First-principles data

r2SCAN run on Cu2HgSiSe2S2(110) surface (space group C2), terminated by half a layer of Hg over Se and, on the other side, terminated by half a layer of Hg over S finished: averaged surface energy E_surf = 0.40 J/m2, directionally averaged mean tensile surface stress f = -0.3 N/m